When In3Al3As2Sb4 (space group Cm, monoclinic) is calculated with PET-OMat-S (machine-learned potential), the unit cell volume is 740.6 Å³ and the number of formula units Z is 2.
We ran SevenNet-0 (machine-learned potential) on HfWC (space group P3m1) and found that its unit cell volume is 43.05 Å³, its number of atoms in the cell is 3 and its volume per atom is 14.35 Å³.
We ran MACE-MPA-0+D3(BJ) (machine-learned potential) on In6Ga2Te5SeS2 (space group Cm) and found that its unit cell volume is 995.4 Å³ and its number of atoms in the cell is 32.
When YRuRhSn (space group F-43m, cubic) is calculated with PBEsol, the unit cell volume (Z = 4) is 278.3 Å³.
We ran r2SCAN on Sn4SiGe3 (space group Cm, monoclinic) and found that its unit cell volume is 453.5 Å³ and its number of atoms in the cell is 16.
We ran PBE on CuScS2 (space group Pmn21) and found that its unit cell volume (8 atoms) is 168.6 Å³ and its volume per atom is 21.08 Å³.
We ran PET-OMat-S (machine-learned potential) on Pd3Ag (space group I4/mmm) and found that its unit cell volume (8 atoms) is 126.8 Å³.
We ran r2SCAN on Hg2Mg3Se5 (space group R3m, rhombohedral) and found that its unit cell volume (hexagonal axes) is 827.1 Å³ and its number of formula units Z is 3.